{"compound": "trigonal HfMo₃N₆Nb₂", "space_group": "P3m1, trigonal", "method": "DFT (PBEsol)", "unit-cell volume [Å³]": 123.3, "number of atoms in the cell": 12}
{"compound": "CO2", "space_group": "I-42d", "method": "DFT (PBEsol)", "conventional cell volume (Z = 4) [Å³]": 91.68, "volume per atom [Å³]": 7.640}
{"compound": "BaCuAs2", "space_group": "R-3m", "method": "r2SCAN+SOC", "unit cell volume (hexagonal axes) [Å³]": 285.2, "number of atoms in the cell": 12}
{"compound": "trigonal Al₈CuRuW₂", "space_group": "P312, trigonal", "method": "DFT (PBEsol)", "unit cell volume [Å³]": 175.3, "number of formula units Z": 1}
{"compound": "tetragonal GaIn₃Nb₃Pt₄Ta", "space_group": "P4̄2m, tetragonal", "method": "r2SCAN+rVV10", "volume of the conventional unit cell [Å³]": 234.1, "number of formula units Z": 1}
{"compound": "tetragonal TiW₇", "space_group": "P4/mmm, tetragonal", "method": "DFT (r2SCAN)", "cell volume V (Z = 1) [Å³]": 126.6, "volume per atom [Å³]": 15.83}
{"compound": "orthorhombic Hf₂O", "space_group": "Pnnm, orthorhombic", "method": "r2SCAN+rVV10", "unit cell volume [Å³]": 90.60, "number of formula units Z": 2}
{"compound": "cubic CdH₆IrLi", "space_group": "F4̄3m, cubic", "method": "DFT (r2SCAN)", "unit cell volume (36 atoms) [Å³]": 312.5}
{"compound": "monoclinic CdPb₅Se₆", "space_group": "C2/m, monoclinic", "method": "DFT (LDA)", "cell volume V [Å³]": 629.5, "number of atoms in the cell": 24, "volume per atom [Å³]": 26.23}
{"compound": "PrNi2As2", "space_group": "I4/mmm", "method": "DFT (r2SCAN)", "unit-cell volume [Å³]": 502.2, "number of atoms in the cell": 30, "volume per atom [Å³]": 16.74}
{"compound": "rhombohedral CNb₂Si", "space_group": "R3̄m, rhombohedral", "method": "revPBE", "unit cell volume (hexagonal axes) [Å³]": 174.7, "number of atoms in the cell": 12}
{"compound": "IrMn", "space_group": "P4/mmm", "method": "PW91", "remark": "doubtful: the run may have ended in a false, metastable or unconverged electronic or spin state", "unit cell volume (2 atoms) [Å³]": 26.49, "volume per atom [Å³]": 13.24}
{"compound": "rhombohedral MgNd₃O₁₄PbSb₃", "space_group": "R3̄m, rhombohedral", "method": "DFT (r2SCAN)", "unit cell volume (hexagonal axes, Z = 3) [Å³]": 885.1}
{"compound": "monoclinic O₆Re₂Sb", "space_group": "C2/c, monoclinic", "method": "DFT (PBE)", "volume of the conventional unit cell [Å³]": 447.1, "number of atoms in the cell": 36, "volume per atom [Å³]": 12.42}
{"compound": "orthorhombic CNZr₂", "space_group": "Fmmm, orthorhombic", "method": "DFT (PBEsol)", "volume of the conventional unit cell (Z = 16) [Å³]": 786.9}
{"compound": "grattarolaite (Fe₃O₇P)", "space_group": "R3m, rhombohedral", "method": "DFT (PBEsol)", "remark": "not the ground state", "unit cell volume (hexagonal axes) [Å³]": 387.7, "number of formula units Z": 3}
{"compound": "orthorhombic C₁₉Ca₄V₉", "space_group": "Cmmm, orthorhombic", "method": "DFT (r2SCAN)", "unit-cell volume (64 atoms) [Å³]": 718.7, "volume per atom [Å³]": 11.23}
{"compound": "tetragonal tin selenide", "space_group": "I4/m, tetragonal", "method": "CHGNet 0.3.0 (machine-learned potential)", "remark": "doubtful: it relaxed to a cell whose proportions differ from the given one's by over 8%", "unit cell volume (Z = 8) [Å³]": 536.2, "volume per atom [Å³]": 33.51}
{"compound": "cubic tantalum monoxide", "space_group": "Pm3̄m, cubic", "method": "DFT (r2SCAN)", "cell volume [Å³]": 74.52, "number of formula units Z": 3, "volume per atom [Å³]": 12.42}
{"compound": "ZnCdGe2P2As2", "space_group": "C2", "method": "DFT (PBEsol)", "cell volume V [Å³]": 356.3, "number of formula units Z": 2}
{"compound": "orthorhombic Cu₂Rb₂SSe", "space_group": "Amm2, orthorhombic", "method": "DFT (PBEsol)", "conventional cell volume [Å³]": 368.2, "number of formula units Z": 2}
{"compound": "rhombohedral magnesium antimonide", "space_group": "R3̄c, rhombohedral", "method": "r2SCAN+rVV10", "unit cell volume (hexagonal axes, Z = 6) [Å³]": 815.4}
{"compound": "rhombohedral CaSe₂Tl₂Xe", "space_group": "R3̄m, rhombohedral", "method": "r2SCAN+rVV10", "unit cell volume (hexagonal axes) [Å³]": 635.9, "number of atoms in the cell": 18, "volume per atom [Å³]": 35.33}
{"compound": "Pd2Pt2Sn", "space_group": "C2/m", "method": "DFT (r2SCAN)", "unit cell volume [Å³]": 159.4, "number of atoms in the cell": 10, "volume per atom [Å³]": 15.94}
{"compound": "triclinic CoFeS₈Ti₄", "space_group": "P1̄, triclinic", "method": "DFT (r2SCAN)", "cell volume V (Z = 1) [Å³]": 233.2}
{"compound": "ScV2Al4", "space_group": "I4/mmm", "method": "DFT (PBEsol)", "conventional cell volume (14 atoms) [Å³]": 219.4}
{"compound": "Mn2Fe3Pt2Ni3", "space_group": "P4mm", "method": "DFT (PBEsol)", "remark": "not the ground state", "volume of the unit cell [Å³]": 119.0, "number of formula units Z": 1, "volume per atom [Å³]": 11.90}
{"compound": "rhombohedral Mg₄Se₃Te", "space_group": "R3m, rhombohedral", "method": "MACE-MPA-0 (machine-learned potential)", "unit cell volume (hexagonal axes) [Å³]": 691.0, "number of formula units Z": 3, "volume per atom [Å³]": 28.79}
{"compound": "monoclinic B₃Ca₅FO₉", "space_group": "Cm, monoclinic", "method": "DFT (PBEsol)", "volume of the conventional unit cell (Z = 2) [Å³]": 449.5}
{"compound": "In3Al2As4Sb", "space_group": "P1", "method": "PET-MAD-S 1.6 (machine-learned potential)", "unit cell volume (10 atoms) [Å³]": 273.7}
{"compound": "TiCrNiAl", "space_group": "F-43m", "method": "MACE-MPA-0 (machine-learned potential)", "cell volume V [Å³]": 214.2, "number of atoms in the cell": 16}
{"compound": "tetragonal Al₂CaMg₂", "space_group": "I4/mmm, tetragonal", "method": "DFT (r2SCAN)", "conventional cell volume [Å³]": 241.1, "number of atoms in the cell": 10}